Simulation summary

1. Bi3AlBa3 (Cmce): r2SCAN+rVV10 mean Bader basin volume (Ba) 31.9 Å³, mean Bader basin volume (Al) 13.4 Å³, mean Bader basin volume (Bi) 57.7 Å³
2. Rh3Nb2Ta (P4/mmm): r2SCAN mean Bader basin volume (Ta) 13.6 Å³, mean Bader basin volume (Nb) 13.7 Å³, mean Bader basin volume (Rh) 17.6 Å³
3. Pd4Sm4Si3 (C2/c): r2SCAN mean Bader basin volume (Sm) 18.6 Å³, mean Bader basin volume (Pd) 21.8 Å³, mean Bader basin volume (Si) 19.6 Å³
4. Zn4AgTi (P6/mmm): r2SCAN mean Bader basin volume (Ti) 11.2 Å³, mean Bader basin volume (Ag) 18.9 Å³, mean Bader basin volume (Zn) 15.2 Å³
5. BaSb2Te4 (Cmcm): r2SCAN+rVV10 mean Bader basin volume (Ba) 29.1 Å³, mean Bader basin volume (Sb) 25.3 Å³, mean Bader basin volume (Te) 41.8 Å³
6. Zn2MgLa6 (Immm): r2SCAN mean Bader basin volume (La) 33.0 Å³, mean Bader basin volume (Mg) 32.7 Å³, mean Bader basin volume (Zn) 27.8 Å³
7. Zr2MnGa2 (P4/mbm): r2SCAN mean Bader basin volume (Zr) 16.2 Å³, mean Bader basin volume (Mn) 17.6 Å³, mean Bader basin volume (Ga) 21.0 Å³
8. TcTlLiBr6 (P-31c): r2SCAN+rVV10 mean Bader basin volume (Li) 3.8 Å³, mean Bader basin volume (Tl) 31.8 Å³, mean Bader basin volume (Tc) 13.9 Å³, mean Bader basin volume (Br) 37.0 Å³
9. PtCuAsS2 (Cmc21): r2SCAN mean Bader basin volume (Cu) 13.0 Å³, mean Bader basin volume (Pt) 18.0 Å³, mean Bader basin volume (As) 16.1 Å³, mean Bader basin volume (S) 20.2 Å³
10. AlFeY (Amm2): r2SCAN mean Bader basin volume (Y) 16.4 Å³, mean Bader basin volume (Fe) 19.9 Å³, mean Bader basin volume (Al) 19.8 Å³
11. Cu2FeLa6 (P21/c): r2SCAN mean Bader basin volume (La) 31.0 Å³, mean Bader basin volume (Fe) 22.1 Å³, mean Bader basin volume (Cu) 30.4 Å³
12. PuRbGeTe3 (P21/m): r2SCAN+rVV10 mean Bader basin volume (Rb) 29.1 Å³, mean Bader basin volume (Pu) 23.0 Å³, mean Bader basin volume (Ge) 22.6 Å³, mean Bader basin volume (Te) 47.2 Å³
13. AlPt4Ni3 (I4/mmm): r2SCAN mean Bader basin volume (Ni) 10.2 Å³, mean Bader basin volume (Pt) 17.9 Å³, mean Bader basin volume (Al) 4.7 Å³
14. AuPd2Ba2 (C2/m): r2SCAN mean Bader basin volume (Ba) 28.2 Å³, mean Bader basin volume (Pd) 29.6 Å³, mean Bader basin volume (Au) 29.2 Å³
15. CsCl-type AgGd: r2SCAN mean Bader basin volume (Gd) 19.9 Å³, mean Bader basin volume (Ag) 29.1 Å³
16. K3MoF6 (potassium hexafluoromolybdate(III)) (Fm-3m): r2SCAN+U mean Bader basin volume (K) 21.2 Å³, mean Bader basin volume (Mo) 12.5 Å³, mean Bader basin volume (F) 17.9 Å³
17. MnCs4As2Cl12 (R-3m): r2SCAN+U+rVV10 mean Bader basin volume (Cs) 35.9 Å³, mean Bader basin volume (Mn) 11.0 Å³, mean Bader basin volume (As) 14.3 Å³, mean Bader basin volume (Cl) 30.3 Å³
18. GaMn4Zr5 (Pmmm): r2SCAN mean Bader basin volume (Zr) 17.7 Å³, mean Bader basin volume (Mn) 19.4 Å³, mean Bader basin volume (Ga) 22.0 Å³
19. V4TiZr (I-4m2): r2SCAN mean Bader basin volume (Zr) 16.2 Å³, mean Bader basin volume (Ti) 12.5 Å³, mean Bader basin volume (V) 16.8 Å³
20. Ga2TiSc8 (C2/m): r2SCAN mean Bader basin volume (Sc) 16.7 Å³, mean Bader basin volume (Ti) 37.1 Å³, mean Bader basin volume (Ga) 33.3 Å³
21. Sc5CS4 (I4/m): r2SCAN mean Bader basin volume (Sc) 10.4 Å³, mean Bader basin volume (C) 19.3 Å³, mean Bader basin volume (S) 24.2 Å³
22. BiInIr2Nb2 (I-42d): r2SCAN mean Bader basin volume (Nb) 15.6 Å³, mean Bader basin volume (Ir) 24.6 Å³, mean Bader basin volume (In) 18.9 Å³, mean Bader basin volume (Bi) 23.5 Å³
23. Ga5Rh2La (Immm): r2SCAN mean Bader basin volume (La) 22.9 Å³, mean Bader basin volume (Rh) 20.5 Å³, mean Bader basin volume (Ga) 16.3 Å³
24. FeAsP (Pmn21): r2SCAN mean Bader basin volume (Fe) 10.1 Å³, mean Bader basin volume (As) 16.3 Å³, mean Bader basin volume (P) 15.0 Å³